Formula, Space group, Case, Theory, Sb isomer shift δ (vs. InSb) [mm/s], Signed quadrupole coupling constant (QCC) of Sb [mm/s], Main component V_zz of the EFG tensor at Sb [×10²¹ V/m²], η_Q(Sb)
TlZn4Sb3O12, "R3, #146", antimony-121 Mössbauer spectra, r2SCAN meta-GGA, 7.72, 2.20, -5.02, 0.76
ScVSbO6, "C2/c, #15", antimony-121 Mössbauer spectra, r2SCAN meta-GGA, 7.79, 3.23, -7.38, 0.66
K3CeSb2Te6, "C2/m, #12", antimony-121 Mössbauer spectra, r2SCAN+rVV10, -7.28, 0.73, -1.67, 0.07
Sm3SbO3, C2/m, 121Sb Mössbauer spectrum, r2SCAN meta-GGA, 1.38, -1.63, 3.72, 0.55